Calculated properties

- Ti4NbCo5 (space group P4/mmm): DFT (r2SCAN) shear modulus 84.9 GPa, Young's modulus 218 GPa, Poisson ratio 0.28, density 7.07 g/cm³, hydrostatic bulk modulus 166 GPa, universal anisotropy index 0.02
- M'-TbTaO4: DFT (r2SCAN) shear modulus 78.3 GPa, Young's modulus 203 GPa, Poisson ratio 0.30, density 9.05 g/cm³, hydrostatic bulk modulus 161 GPa, universal anisotropy index 0.27
- YPd12Bi3 (space group P4/mmm): DFT (r2SCAN) shear modulus 41.3 GPa, Young's modulus 113 GPa, Poisson ratio 0.37, density 12 g/cm³, hydrostatic bulk modulus 140 GPa, universal anisotropy index 0.27
- C5H13ClN2O2 (space group P21): r2SCAN+rVV10 shear modulus 9.5 GPa, Young's modulus 25.2 GPa, Poisson ratio 0.32, density 1.46 g/cm³, hydrostatic bulk modulus 23.3 GPa, universal anisotropy index 0.33
- Cu2Cd Laves phase (space group P63/mmc): DFT (r2SCAN) shear modulus 32.7 GPa, Young's modulus 89.9 GPa
- Mn3(AsO4)2 (space group P2_1/c): r2SCAN+U shear modulus 32 GPa, Young's modulus 83 GPa
- YCu3Ni4O12 (space group Im-3): r2SCAN+U shear modulus 95.8 GPa, Young's modulus 249 GPa, Poisson ratio 0.30, density 6.32 g/cm³, hydrostatic bulk modulus 209 GPa, universal anisotropy index 0.00
- TaB (space group Cmcm): DFT (r2SCAN) shear modulus 228 GPa, Young's modulus 547 GPa
- Y6SiTe3Se2 (space group C2/m): r2SCAN+rVV10 shear modulus 42.9 GPa, Young's modulus 107 GPa, Poisson ratio 0.25, density 5.74 g/cm³, hydrostatic bulk modulus 71.5 GPa, universal anisotropy index 1.2
- MoMnSb (space group F-43m): DFT (r2SCAN) shear modulus 62.0 GPa, Young's modulus 164 GPa, Poisson ratio 0.32, density 8.92 g/cm³, hydrostatic bulk modulus 154 GPa
- Ti3Pd4As4 (space group I-42m): DFT (r2SCAN) shear modulus 32.7 GPa, Young's modulus 90.3 GPa, Poisson ratio 0.38, density 7.09 g/cm³, hydrostatic bulk modulus 127 GPa, universal anisotropy index 1.7
- Ir2AuB2 (space group I4/mmm): DFT (r2SCAN) shear modulus 94.8 GPa, Young's modulus 249 GPa, Poisson ratio 0.31, density 16.5 g/cm³, hydrostatic bulk modulus 223 GPa, universal anisotropy index 0.16
- Y5Pd4Cu (space group P4/mmm): DFT (r2SCAN) shear modulus 33.1 GPa, Young's modulus 88.6 GPa, Poisson ratio 0.34, density 7.28 g/cm³, hydrostatic bulk modulus 91.8 GPa, universal anisotropy index 0.02
- CaLa2MoO6 (space group P21/c): r2SCAN+U shear modulus 59.7 GPa, Young's modulus 158 GPa, Poisson ratio 0.32, density 6.03 g/cm³, hydrostatic bulk modulus 146 GPa, universal anisotropy index 0.24
- V2MoTe6 (space group C2/m): r2SCAN+rVV10 shear modulus 21.4 GPa, Young's modulus 52.9 GPa, Poisson ratio 0.24, density 6.92 g/cm³, hydrostatic bulk modulus 31.9 GPa, universal anisotropy index 1.6
- Bi8S3 (space group R-3m): r2SCAN+rVV10 shear modulus 19.3 GPa, Young's modulus 49.4 GPa, Poisson ratio 0.28, density 8.67 g/cm³, hydrostatic bulk modulus 32.6 GPa, universal anisotropy index 2.2
- Cs2NaCoH6 (space group P-3m1): DFT (r2SCAN) shear modulus 8.2 GPa, Young's modulus 20.3 GPa, Poisson ratio 0.24, density 3.27 g/cm³, hydrostatic bulk modulus 13.0 GPa, universal anisotropy index 2.8
- NbGaSb (space group P4/nmm): DFT (r2SCAN) shear modulus 84.6 GPa, Young's modulus 207 GPa, Poisson ratio 0.22, density 8.16 g/cm³, hydrostatic bulk modulus 126 GPa, universal anisotropy index 0.47
- Ca2PtAg (space group P2_1/m): DFT (r2SCAN) shear modulus 23.4 GPa, Young's modulus 61.1 GPa, Poisson ratio 0.31, density 6.52 g/cm³, hydrostatic bulk modulus 51.8 GPa, universal anisotropy index 0.67
- Ti2CoNiIr2Al2 (space group P-4m2): DFT (r2SCAN) shear modulus 85.8 GPa, Young's modulus 226 GPa, Poisson ratio 0.32, density 10 g/cm³, hydrostatic bulk modulus 210 GPa, universal anisotropy index 1.3
- MgIrAuIn (space group P4mm): DFT (r2SCAN) shear modulus 37.3 GPa, Young's modulus 102 GPa, Poisson ratio 0.36, density 12.8 g/cm³, hydrostatic bulk modulus 123 GPa, universal anisotropy index 0.90
- LiO3 (space group Imm2): DFT (r2SCAN) shear modulus 26.5 GPa, Young's modulus 66.3 GPa, Poisson ratio 0.25, density 2.35 g/cm³, hydrostatic bulk modulus 39.8 GPa, universal anisotropy index 1.2
- LiMg4Os2H13 (space group P6_3/mmc): DFT (r2SCAN) shear modulus 47.7 GPa, Young's modulus 116 GPa, Poisson ratio 0.22, density 4.71 g/cm³, hydrostatic bulk modulus 68.4 GPa, universal anisotropy index 0.06
- BaPdRhO6 (space group P312): DFT (r2SCAN) shear modulus 34.8 GPa, Young's modulus 93.1 GPa, Poisson ratio 0.34, density 5.44 g/cm³, hydrostatic bulk modulus 91.7 GPa, universal anisotropy index 0.80
- As2S3 (space group C2/m): r2SCAN+rVV10 shear modulus 19.1 GPa, Young's modulus 45.8 GPa, Poisson ratio 0.20, density 3.75 g/cm³, hydrostatic bulk modulus 18.3 GPa, universal anisotropy index 3.0; vs observed: As2S3 (amorphous): shear modulus = 6 GPa, Poisson's ratio = 0.295, bulk modulus = 13 GPa; As2S3 (amorphous, glass): Young's modulus = 16 GPa; As2S3 (orpiment, P21/c): density = 3.49 g/cm³ (from X-ray cell)
- BiFeSe (space group Pbca): DFT (r2SCAN) shear modulus 27.9 GPa, Young's modulus 72.4 GPa, Poisson ratio 0.30, density 8.45 g/cm³, hydrostatic bulk modulus 58.8 GPa, universal anisotropy index 0.15
- Ra2Mg(BO3)2 (space group R-3m): DFT (r2SCAN) shear modulus 29.9 GPa, Young's modulus 80.7 GPa, Poisson ratio 0.35, density 6.78 g/cm³, hydrostatic bulk modulus 78.8 GPa, universal anisotropy index 4.1
- CuScSn2S5 (space group Cmc2_1): DFT (r2SCAN) shear modulus 26.6 GPa, Young's modulus 68.1 GPa, Poisson ratio 0.28, density 4.18 g/cm³, hydrostatic bulk modulus 50.4 GPa, universal anisotropy index 0.38
- LaPaC2 (space group R-3m): DFT (r2SCAN) shear modulus 59 GPa, Young's modulus 153 GPa
- Pd4HgZn2Bi (space group I4/mmm): DFT (r2SCAN) shear modulus 18 GPa, Young's modulus 51 GPa
- Rb3GdSc2O6 (space group C2/m): DFT (r2SCAN) shear modulus 57 GPa, Young's modulus 143 GPa
- SrIrSn2Ge (space group I4mm): DFT (r2SCAN) shear modulus 33.0 GPa, Young's modulus 86.5 GPa, Poisson ratio 0.31, density 8.20 g/cm³, hydrostatic bulk modulus 76.9 GPa, universal anisotropy index 0.05